Computed values

Ti₂SiO₆ in P4₂/mnm by r2SCAN+U => cell volume V 171.4 Å³, number of formula units Z 2
TaNbC₂ in P-6m2 by LAK => volume of the unit cell 54.15 Å³, number of formula units Z 1
HfTaC₂ in P4/mmm by DFT (r2SCAN) => unit cell volume 46.84 Å³, number of atoms in the cell 4, volume per atom 11.71 Å³
Ga4BiSb3 in P-43m by DFT (PBEsol) => cell volume (Z = 1) 234.4 Å³
Zr₂Ni₃PtSi₄ in P-4m2 by DFT (r2SCAN) => unit cell volume 141.1 Å³, number of formula units Z 1
ScSe (scandium monoselenide) in F-43m by SevenNet-0 (machine-learned potential) => cell volume 221.6 Å³, number of atoms in the cell 8
delta-Pd₂Al₃ in P-3m1 by DFT (PBEsol) => conventional cell volume 78.90 Å³, number of formula units Z 1
Sc₂NiPtCu₂Sn₂ in P-4m2 by DFT (PBEsol) => conventional cell volume (Z = 1) 127.7 Å³, volume per atom 15.96 Å³